First-principles data

Compound	Space group	System	Functional	Magnetic ions' share of the states at the poorer edge of the gap by DMFT, taken as 0 if there is no gap or a wide band sets it [%]
orthorhombic YFeSi	#62	double counting: fixed, bands: pbesol, kelvin: 600	PBEsol+DMFT at 600 K with a fixed double counting	0.00
tetragonal Nb$_5$Se$_4$	#87	-	r2SCAN+DMFT at 600 K with a fixed double counting	0.00